Within r2SCAN with HSE06 band edges, crystalline Ru₃Ir on ZrO₂, with 7 O/nm² at the interface (remark: a learned potential made the glass; doubtful) is found to have a Schottky barrier Φp of 2.411 eV. Within r2SCAN, Y3GaN2 [P63/mmc] is found to have a shear modulus G of 74 GPa and a modulus of elasticity of 182 GPa. Within MS0, Kr [Fm3̄m, #225] (pressure: 4 GPa) is found to have an effective mass of electrons of 0.40 mₑ. Experiment gives Kr (solid, Fm-3m) at ambient pressure an electron mass of 0.5 m_e (from Wannier series of methyl iodide impurity, impurity absorption spectra). Within r2SCAN, an alpha'-Sr₂SiO₄(001) slab [Pnma, #62] is found to have a surface ionization potential (IP) of 4.47 eV. ScZr₂NiCu₂Ga₃ [Amm2, #38] was studied in r2SCAN, where its real relative permittivity (n² − k²) at 633 nm equals 3.1 and its imaginary dielectric function ε2(633 nm) equals 20. GdBiO₄ [P2₁/c, #14] was studied in r2SCAN shifted to the HSE06 gap, where its computed excess of the optical onset over the energy gap equals 0.19 eV, its direct-transition absorption onset at α = 10 × 10⁴ cm⁻¹ equals 2.91 eV, its direct absorption coefficient at 589 nm equals 0.00 per μm and its maximum theoretical PV efficiency for a 0.5-micrometer-thick absorber (direct absorption only) equals 14.1 %. Within HSE06, AlB₂As₃ [I4̄m2, #119] is found to have a computed band gap of 1.32 eV. Within r2SCAN+rVV10, SiC₀.₁₁₁ glass (ρ = 2.368 g/cm³) (remark: a learned potential made the glass) is found to have a constant-volume specific heat (harmonic approximation, 500 K) of 0.851 kJ/(kg K) and a constant-volume specific heat (harmonic approximation, 600 K) of 0.877 kJ/(kg K). Within r2SCAN, La₂CuAu₂ [C2/m, #12] is found to have a density of states at the Fermi energy of 0.76 per eV per atom. Sc3ZrN4 [Cmmm] was studied in r2SCAN, where its ε″ (interband, 3 eV) equals 4.0 and its ε″ (interband, 5 eV) equals 5.7. Within HSE06, RbCuF6 [R-3] is found to have a computed band gap of 2.72 eV. Within PBEsol, a neutral As-on-Al antisite (site 4 of 4) in Al4N2PAs [R3m] (32-atom cell) is found to have an electronic density of states near the Fermi level (within about 0.4 eV) of 0.185 states/eV per atom. Within r2SCAN, Sc₃Ni₂Cu [P4/mmm, #123] is found to have a bulk modulus of 109 GPa. BaHg3Sb [I4mm] was studied in r2SCAN+rVV10, where its real relative permittivity (n² − k²) at 633 nm equals 5.0 and its imaginary dielectric function ε2(633 nm) equals 22. SrHfP₂ [R3̄m, #166] was studied in HSE06, where its net magnetic moment μ equals 0.00 μB per atom. As₂TeSe₂ [C2/m, #12] was studied in HSE06, where its computed band gap equals 1.01 eV. When As2TeSe2 (amorphous) is measured, the optical gap is 1.0 eV (298 K, glass; edge at 15% transmission, 0.178 cm thick (absorption about 8 cm-1), optical transmission).